{"compound": "Sn2InCa4", "space_group": "R-3m", "method": "r²SCAN", "bulk elastic modulus [GPa]": 35}
{"compound": "IrAlSrO6", "space_group": "P312", "system": "193Ir Mössbauer spectrum", "method": "r²SCAN", "Ir Mössbauer isomer shift with respect to iridium metal [mm/s]": 1.56}
{"compound": "SnAl4O7", "space_group": "Pmn21", "system": "Si substituting for Al, 4b site (0.12, 0.17, 0)", "method": "DD-RSH-CAM", "(+1/0) thermodynamic transition level above the valence band edge [eV]": 4.82, "(+1/0) thermodynamic transition level below the conduction band edge [eV]": 1.40}
{"compound": "tetragonal AlInP2(001) [zincblende (100)]/orthorhombic BaTiO3(100) stack, lattice match 3", "method": "r2SCAN+rVV10", "W_sep [J/m²]": 1.25, "minimum interfacial distance [Å]": 2.11, "interfacial dipole energy [eV]": -0.248}
{"compound": "In5Zr2Mg", "space_group": "Pbam", "method": "r²SCAN", "bulk elastic modulus [GPa]": 82}
{"compound": "HfSiO4", "space_group": "I41/amd", "system": "vacancy of Hf next to a vacancy of O", "method": "HSE", "remark": "the host may rearrange around v_Hf–v_O(+3); v_Hf–v_O(+3) may not be converged; the host may rearrange around v_Hf–v_O(+2)", "(+3/+2) thermodynamic transition level above the valence band edge [eV]": 0.51, "(+3/+2) thermodynamic transition level below the conduction band edge [eV]": 6.73}
{"compound": "AlCuBr4", "space_group": "P-42c", "method": "Meep, on r2SCAN with the gap of HSE06", "193 nm extinction ratio as a wire-grid polarizer [dB]": 6.9, "WGP transmission T (λ = 193 nm) [%]": 65}
{"compound": "AuPtNi14", "space_group": "Amm2", "method": "r²SCAN", "total magnetic moment per atom [μ_B/atom]": 0.67}
{"compound": "In2Au3Ag4", "space_group": "P-1", "method": "r²SCAN", "ρλ along the worst axis [×10⁻¹⁶ Ω m²]": 14.4}
{"compound": "Fe2GeO4", "space_group": "Fd-3m", "method": "r2SCAN+D4", "unit-cell edge length a [Å]": 8.366, "experiment": "a = 8.409 Å (brunogeierite)"}
{"compound": "Au2Ba", "space_group": "P6/mmm", "method": "r²SCAN", "Im ε_inter at ħω = 3 eV": 5.6, "Im ε_inter at ħω = 5 eV": 5.3}
{"compound": "AlCd2NaS4", "space_group": "I-42m", "method": "r²SCAN", "conduction-band effective mass [m0]": 0.24}